{"compound": "Mo(110) on Ga2O3(11−20) (corundum structure)", "method": "r²SCAN+rVV10", "interface spacing [Å]": 1.34}
{"compound": "copper(001) bonded to scheelite-type calcium molybdate (001)", "method": "r²SCAN+rVV10", "interface spacing [Å]": 1.95}
{"compound": "titanium(0001) bonded to B-terminated aluminium diboride-type magnesium diboride (0001)", "method": "r²SCAN+rVV10", "interface spacing [Å]": 1.54}
{"compound": "molybdenum(110) bonded to sinoite-type disilicon dinitride oxide (110)", "method": "r²SCAN+rVV10", "interface spacing [Å]": 1.92}
{"compound": "copper(001) bonded to rock salt-type magnesium oxide (110)", "method": "r²SCAN+rVV10", "interface spacing [Å]": 2.16}
{"compound": "Sn(100) on HfSiO4(101) (zircon structure)", "method": "r²SCAN+rVV10", "interface spacing [Å]": 2.69}
{"compound": "vanadium(110) bonded to rhombohedral oxyfluoride-type yttrium oxyfluoride (0001)", "method": "r²SCAN+rVV10", "interface spacing [Å]": 2.21}
{"compound": "antimony(0001) bonded to hafnium oxide (101) (tetragonal zirconia type)", "method": "r²SCAN+rVV10", "interface spacing [Å]": 2.57}
{"compound": "zirconium(0001) bonded to W5Si3-type pentamolybdenum trisilicide (101)", "method": "r²SCAN+rVV10", "interface spacing [Å]": 1.91}
{"compound": "vanadium(110) bonded to La-terminated X1 oxyorthosilicate-type lanthanum oxyorthosilicate (010)", "method": "r²SCAN+rVV10", "interface spacing [Å]": 1.25}
{"compound": "Ag(001) on Al2O3(0001) (corundum structure)", "method": "r²SCAN+rVV10", "interface spacing [Å]": 2.20}
{"compound": "bismuth(0001) bonded to orthorhombic perovskite-type lanthanum gallate (100)", "method": "r²SCAN+rVV10", "interface spacing [Å]": 2.61}
{"compound": "rhodium(001) bonded to rock salt-type lithium chloride (110)", "method": "r²SCAN+rVV10", "interface spacing [Å]": 2.41}
{"compound": "tantalum(110) bonded to alumina(0001) (corundum type)", "method": "r²SCAN+rVV10", "interface spacing [Å]": 2.11}
{"compound": "silver(111) bonded to thortveitite-type yttrium disilicate (110)", "method": "r²SCAN+rVV10", "interface spacing [Å]": 2.39}
{"compound": "Cd(0001) on In2O3(0001) (corundum structure)", "method": "r²SCAN+rVV10", "interface spacing [Å]": 1.94}